| Crystal | Symmetry | Theory | Mean bond length between the Ni site and its 12 nearest neighbours [Å] |
|---|---|---|---|
| PtPd2Ni6 | C2/m, No. 12 | DFT (PBEsol) | 2.562 |